Simulation summary

formula	symmetry	functional	result
AcCaPS	R3m	r2SCAN+rVV10	effective hole mass parallel to the ab plane 1.0 mₑ; m*h,∥c 1.2 mₑ
Cr2Ba3SbO9	Ama2	r2SCAN+U	m*h,∥c 4.8 mₑ; m*h,b 6.4 mₑ; hole effective mass along a 20 mₑ
HgCu2S	I-42d	r2SCAN	effective hole mass parallel to the ab plane 0.68 mₑ; m*h,∥c 1.9 mₑ
C9H3DyO6	P4322	r2SCAN+rVV10	m*h,∥c 11 mₑ